Computed values

BaSrAg₂Zn₂ (P3̄m1, #164) by DFT-r2SCAN => unscreened intraband plasma energy 4.53 eV, minimum principal-axis bare plasma energy ħω_p,min 2.92 eV, lowest-energy plasmon 8.07 eV, plasmonic FOM (−Re ε/Im ε) at 633 nm 1.0, solar absorptivity of the opaque material 30 %, luminous transmittance of a 10 nm thick film 40 %
Ba₃Ta₂S₇ (Cmmm, #65) by r2SCAN+rVV10 => unscreened intraband plasma energy 3.20 eV, minimum principal-axis bare plasma energy ħω_p,min 1.38 eV, lowest-energy plasmon 1.39 eV, width of the transparency window above the plasmon 0.47 eV, solar absorptivity of the opaque material 64 %, luminous transmittance of a 10 nm thick film 66 %
Ti2AsN (R3m) by DFT-r2SCAN => unscreened intraband plasma energy 2.39 eV, minimum principal-axis bare plasma energy ħω_p,min 2.19 eV, lowest-energy plasmon 16.86 eV, solar absorptivity of the opaque material 45 %, luminous transmittance of a 10 nm thick film 23 %, hyperbolic bandwidth 0.00 eV
Cd3In (Pm-3m) by DFT-r2SCAN => unscreened intraband plasma energy 9.50 eV, lowest-energy plasmon 8.70 eV, plasmonic FOM (−Re ε/Im ε) at 633 nm 3.1, solar absorptivity of the opaque material 9 %, luminous transmittance of a 10 nm thick film 19 %, average interband ε₂ between 800 and 2500 nm 49
Ca8Mg2Pd (C2/m) by DFT-r2SCAN => unscreened intraband plasma energy 3.14 eV, minimum principal-axis bare plasma energy ħω_p,min 3.08 eV, lowest-energy plasmon 9.20 eV, plasmonic FOM (−Re ε/Im ε) at 633 nm 1.6, solar absorptivity of the opaque material 28 %, luminous transmittance of a 10 nm thick film 60 %
FeRhSi (P4/nmm, #129) by DFT-r2SCAN => unscreened intraband plasma energy 2.14 eV, minimum principal-axis bare plasma energy ħω_p,min 1.39 eV, lowest-energy plasmon 19.78 eV, solar absorptivity of the opaque material 44 %, luminous transmittance of a 10 nm thick film 19 %, hyperbolic bandwidth 0.00 eV
Ni₂AgIn₂ (P4/mbm, #127) by DFT-r2SCAN => unscreened intraband plasma energy 5.08 eV, minimum principal-axis bare plasma energy ħω_p,min 4.60 eV, lowest-energy plasmon 11.46 eV, solar absorptivity of the opaque material 43 %, luminous transmittance of a 10 nm thick film 23 %, hyperbolic bandwidth 0.00 eV
Pu₅Ru₃ (I4/mcm, #140) by DFT-r2SCAN => unscreened intraband plasma energy 1.97 eV, lowest-energy plasmon 12.97 eV, plasmonic FOM (−Re ε/Im ε) at 633 nm 0.08, solar absorptivity of the opaque material 37 %, luminous transmittance of a 10 nm thick film 16 %, hyperbolic bandwidth 0.00 eV
Y₁₂Pd₆Bi (Im3̄, #204) by DFT-r2SCAN => unscreened intraband plasma energy 1.60 eV, lowest-energy plasmon 12.25 eV, solar absorptivity of the opaque material 46 %, luminous transmittance of a 10 nm thick film 29 %, average interband ε₂ between 800 and 2500 nm 35
Sr₂PdSn₈ (P4/mmm, #123) by DFT-r2SCAN => unscreened intraband plasma energy 4.05 eV, lowest-energy plasmon 12.88 eV, plasmonic FOM (−Re ε/Im ε) at 633 nm 1.1, solar absorptivity of the opaque material 22 %, luminous transmittance of a 10 nm thick film 19 %, hyperbolic bandwidth 0.00 eV
VPdGa2 (P4/mmm) by DFT-r2SCAN => unscreened intraband plasma energy 2.98 eV, minimum principal-axis bare plasma energy ħω_p,min 2.71 eV, lowest-energy plasmon 16.29 eV, solar absorptivity of the opaque material 45 %, luminous transmittance of a 10 nm thick film 18 %, hyperbolic bandwidth 0.00 eV
Zr₄AsP₂ (Cmcm, #63) by DFT-r2SCAN => unscreened intraband plasma energy 2.72 eV, minimum principal-axis bare plasma energy ħω_p,min 2.34 eV, lowest-energy plasmon 18.34 eV, plasmonic FOM (−Re ε/Im ε) at 633 nm 0.05, solar absorptivity of the opaque material 45 %, luminous transmittance of a 10 nm thick film 30 %
Ti₄RhCu (P4/mmm, #123) by DFT-r2SCAN => unscreened intraband plasma energy 3.35 eV, minimum principal-axis bare plasma energy ħω_p,min 2.14 eV, lowest-energy plasmon 11.43 eV, solar absorptivity of the opaque material 40 %, luminous transmittance of a 10 nm thick film 16 %, hyperbolic bandwidth 0.00 eV
Sc2RuGa3 (R-3m) by DFT-r2SCAN => unscreened intraband plasma energy 4.10 eV, minimum principal-axis bare plasma energy ħω_p,min 3.64 eV, lowest-energy plasmon 16.33 eV, plasmonic FOM (−Re ε/Im ε) at 633 nm 0.00, solar absorptivity of the opaque material 44 %, luminous transmittance of a 10 nm thick film 29 %
La₂Pd₂Cu (Immm, #71) by DFT-r2SCAN => unscreened intraband plasma energy 3.83 eV, minimum principal-axis bare plasma energy ħω_p,min 3.31 eV, lowest-energy plasmon 6.29 eV, plasmonic FOM (−Re ε/Im ε) at 633 nm 0.26, solar absorptivity of the opaque material 44 %, luminous transmittance of a 10 nm thick film 34 %
Ca₂Zn₁₅Al₂ (R3̄m, #166) by DFT-r2SCAN => unscreened intraband plasma energy 4.60 eV, lowest-energy plasmon 12.11 eV, plasmonic FOM (−Re ε/Im ε) at 633 nm 0.18, solar absorptivity of the opaque material 29 %, luminous transmittance of a 10 nm thick film 9 %, hyperbolic bandwidth 0.00 eV
TaRhIr (P6₃/mmc, #194) by DFT-r2SCAN => unscreened intraband plasma energy 3.90 eV, minimum principal-axis bare plasma energy ħω_p,min 3.17 eV, lowest-energy plasmon 10.70 eV, solar absorptivity of the opaque material 45 %, luminous transmittance of a 10 nm thick film 13 %, hyperbolic bandwidth 0.00 eV
YIrPdSi₂ (I4̄m2, #119) by DFT-r2SCAN => unscreened intraband plasma energy 3.88 eV, minimum principal-axis bare plasma energy ħω_p,min 3.54 eV, lowest-energy plasmon 16.82 eV, plasmonic FOM (−Re ε/Im ε) at 633 nm 0.27, solar absorptivity of the opaque material 42 %, luminous transmittance of a 10 nm thick film 30 %
YIrSi (Pnma) by DFT-r2SCAN => unscreened intraband plasma energy 2.63 eV, minimum principal-axis bare plasma energy ħω_p,min 2.13 eV, lowest-energy plasmon 17.96 eV, solar absorptivity of the opaque material 54 %, luminous transmittance of a 10 nm thick film 31 %, hyperbolic bandwidth 0.00 eV
Ca2IrC (P4/mmm) by DFT-r2SCAN => unscreened intraband plasma energy 4.17 eV, minimum principal-axis bare plasma energy ħω_p,min 2.07 eV, lowest-energy plasmon 13.53 eV, solar absorptivity of the opaque material 58 %, luminous transmittance of a 10 nm thick film 57 %, hyperbolic bandwidth 0.00 eV
CaRuSb (P4/nmm, #129) by DFT-r2SCAN => unscreened intraband plasma energy 2.89 eV, minimum principal-axis bare plasma energy ħω_p,min 2.19 eV, lowest-energy plasmon 0.64 eV, width of the transparency window above the plasmon 0.00 eV, solar absorptivity of the opaque material 55 %, luminous transmittance of a 10 nm thick film 29 %
Y₄AuSe₃ (Cmmm, #65) by DFT-r2SCAN => unscreened intraband plasma energy 2.97 eV, minimum principal-axis bare plasma energy ħω_p,min 2.60 eV, lowest-energy plasmon 12.51 eV, solar absorptivity of the opaque material 54 %, luminous transmittance of a 10 nm thick film 47 %, hyperbolic bandwidth 0.00 eV
Ag5Au (Cmmm) by DFT-r2SCAN => unscreened intraband plasma energy 8.48 eV, plasmonic FOM (−Re ε/Im ε) at 633 nm 10, solar absorptivity of the opaque material 10 %, luminous transmittance of a 10 nm thick film 60 %, hyperbolic bandwidth 0.00 eV, average interband ε₂ between 800 and 2500 nm 12
BaLaPt₈B₂ (P6/mmm, #191) by DFT-r2SCAN => unscreened intraband plasma energy 3.67 eV, minimum principal-axis bare plasma energy ħω_p,min 2.59 eV, plasmonic FOM (−Re ε/Im ε) at 633 nm 0.07, solar absorptivity of the opaque material 41 %, luminous transmittance of a 10 nm thick film 23 %, hyperbolic bandwidth 0.00 eV
Ta₃Rh₄Cu (Pmma, #51) by DFT-r2SCAN => unscreened intraband plasma energy 3.28 eV, minimum principal-axis bare plasma energy ħω_p,min 3.15 eV, lowest-energy plasmon 23.31 eV, solar absorptivity of the opaque material 38 %, luminous transmittance of a 10 nm thick film 16 %, hyperbolic bandwidth 0.00 eV
Ca₂PdPt₃Zn₄ (P4̄m2, #115) by DFT-r2SCAN => unscreened intraband plasma energy 4.24 eV, minimum principal-axis bare plasma energy ħω_p,min 3.79 eV, lowest-energy plasmon 10.10 eV, plasmonic FOM (−Re ε/Im ε) at 633 nm 0.49, solar absorptivity of the opaque material 35 %, luminous transmittance of a 10 nm thick film 27 %
Ti₃NbN (C2/m, #12) by DFT-r2SCAN => unscreened intraband plasma energy 2.68 eV, minimum principal-axis bare plasma energy ħω_p,min 2.41 eV, lowest-energy plasmon 17.34 eV, plasmonic FOM (−Re ε/Im ε) at 633 nm 0.08, solar absorptivity of the opaque material 40 %, luminous transmittance of a 10 nm thick film 22 %
LaB₂C₂ (I4/mcm, #140) by DFT-r2SCAN => unscreened intraband plasma energy 4.69 eV, minimum principal-axis bare plasma energy ħω_p,min 3.87 eV, lowest-energy plasmon 1.60 eV, width of the transparency window above the plasmon 0.00 eV, solar absorptivity of the opaque material 55 %, luminous transmittance of a 10 nm thick film 53 %
Mn2CoB2 (Cmmm) by DFT-r2SCAN => unscreened intraband plasma energy 4.53 eV, minimum principal-axis bare plasma energy ħω_p,min 4.23 eV, plasmonic FOM (−Re ε/Im ε) at 633 nm 0.02, solar absorptivity of the opaque material 42 %, luminous transmittance of a 10 nm thick film 25 %, average interband ε₂ between 800 and 2500 nm 35
Ga₄Al₅ (Cmmm, #65) by DFT-r2SCAN => unscreened intraband plasma energy 10.05 eV, minimum principal-axis bare plasma energy ħω_p,min 8.89 eV, lowest-energy plasmon 14.66 eV, plasmonic FOM (−Re ε/Im ε) at 633 nm 1.9, solar absorptivity of the opaque material 11 %, luminous transmittance of a 10 nm thick film 8 %
BaNi₂Cu₃ (Cmcm, #63) by DFT-r2SCAN => unscreened intraband plasma energy 2.73 eV, minimum principal-axis bare plasma energy ħω_p,min 1.88 eV, lowest-energy plasmon 9.19 eV, plasmonic FOM (−Re ε/Im ε) at 633 nm 0.19, solar absorptivity of the opaque material 42 %, luminous transmittance of a 10 nm thick film 28 %
CoNi2Pt (I-4m2) by DFT-r2SCAN => unscreened intraband plasma energy 5.93 eV, minimum principal-axis bare plasma energy ħω_p,min 5.78 eV, plasmonic FOM (−Re ε/Im ε) at 633 nm 0.34, solar absorptivity of the opaque material 30 %, luminous transmittance of a 10 nm thick film 15 %, hyperbolic bandwidth 0.00 eV